formula, space group, method, result
Ag2Rh5, "I4/mmm, tetragonal", PET-OMat-S (machine-learned potential), unit cell volume (14 atoms) 210.9 Å³
CuCo2Se3, P-3m1, r2SCAN meta-GGA, unit cell volume (Z = 8) 854.9 Å³
Sc2ZrTiCu8, "I4/mmm, tetragonal", HSEsol, unit cell volume 344.6 Å³; number of formula units Z 2
rutile NbO2, P42/mnm, SevenNet-0 (machine-learned potential), unit cell volume (6 atoms) 73.30 Å³
In4BPAs4, "Imm2, orthorhombic", PET-OMat-S (machine-learned potential), unit cell volume (Z = 2) 506.6 Å³
BiCd2AlO6, "R3, rhombohedral", r2SCAN+rVV10, unit cell volume (hexagonal axes) 368.7 Å³; number of formula units Z 3
Ba2Sb, "Fm-3m, cubic", PET-OMat-S (machine-learned potential), unit cell volume 569.2 Å³; number of formula units Z 4
MgZnO2, "C2/m, monoclinic", MACE-MPA-0+D3(BJ) (machine-learned potential), unit cell volume (16 atoms) 154.3 Å³
Hf3C2N, "C2/m, monoclinic", PET-MAD-S 1.6 (machine-learned potential), unit cell volume (24 atoms) 293.3 Å³; volume per atom 12.22 Å³
antifluorite dimagnesium germanide, "Fm-3m, cubic", DFT (PBEsol), unit cell volume (12 atoms) 257.8 Å³
Sr2ZrTiO6, Fm-3m, DFT (PBE), unit cell volume (40 atoms) 537.5 Å³
orthorhombic beryllium silicon nitride, -, B3LYP, unit cell volume (16 atoms) 134.7 Å³
potassium hexaboride, "Pm-3m, cubic", DFT (PBEsol), unit cell volume (Z = 1) 74.06 Å³; volume per atom 10.58 Å³
Y2NiGe3, "P6/mmm, hexagonal", r2SCAN meta-GGA, unit cell volume 235.2 Å³; number of atoms in the cell 12
MnP-type palladium monosilicide, -, WC, unit cell volume 117.7 Å³; number of atoms in the cell 8
PrIr4Ga, P6/mmm, r2SCAN meta-GGA, unit cell volume 210.8 Å³; number of formula units Z 2; volume per atom 17.57 Å³
ScSeS, "C2/m, monoclinic", HSE06 hybrid DFT, unit cell volume 273.8 Å³; number of formula units Z 4
B2 yttrium monoarsenide, -, MS2, unit cell volume (2 atoms) 44.95 Å³
CaAgMgSi2, I-4m2, rev-vdW-DF2, unit cell volume 197.4 Å³; number of atoms in the cell 10
Co4Fe5Ge3O16, Cm, r2SCAN+U, unit cell volume (Z = 2) 593.0 Å³
C6H16N2O7P2Zn, "P-1, triclinic", r2SCAN+rVV10, unit cell volume (68 atoms) 563.0 Å³
GaVC2, "P3m1, trigonal", PET-MAD-S 1.6 (machine-learned potential), unit cell volume (Z = 2) 95.50 Å³
AgSbAs2, "I-42d, tetragonal", DFT (PBEsol), unit cell volume (Z = 4) 428.8 Å³
Zr3C2N, "P-3m1, trigonal", HSEsol+SOC, unit cell volume (Z = 1) 74.27 Å³